Computed values

crystal, symmetry, functional, result
CaWO4, #88, r2SCAN, volume of the unit cell 311.7 Å³; number of formula units Z 4
Cu3InO6, #14, r2SCAN, volume of the conventional unit cell (40 atoms) 412.4 Å³
CuGePS, #160, r2SCAN, "volume of the unit cell (hexagonal axes, Z = 3) 224.5 Å³; volume per atom 18.71 Å³"
GeSb2Se4, I-4m2, PBEsol, unit cell volume (14 atoms) 354.1 Å³
CsHgNiF6, Imma, PBE+U, unit cell volume 622.8 Å³; number of atoms in the cell 36; volume per atom 17.30 Å³
Ni3Cu3Sn2, #25, MACE-MPA-0 (machine-learned potential), unit cell volume 108.9 Å³; number of atoms in the cell 8; volume per atom 13.61 Å³
Ca2PtAu, P21/m, r2SCAN, cell volume V 191.1 Å³; number of atoms in the cell 8
HfZr2B6, #191, OFR2, unit cell volume 90.90 Å³; number of formula units Z 1
HoPO4, #141, r2SCAN+D3, volume of the unit cell 279.8 Å³; number of atoms in the cell 24; volume per atom 11.66 Å³
Ir2Al3, I4/mmm, revTPSS, cell volume V (10 atoms) 138.5 Å³
2H-WSe2, -, r2SCAN+rVV10, unit cell volume 124.1 Å³; number of formula units Z 2
La16Mo7TeO48, #8, HSE06, cell volume 2324 Å³; number of formula units Z 2; volume per atom 16.14 Å³